Simulation summary

[rVV10] Re4S2Te3Se3 (Pm): conventional cell volume (12 atoms) = 267.2 Å³, volume per atom = 22.27 Å³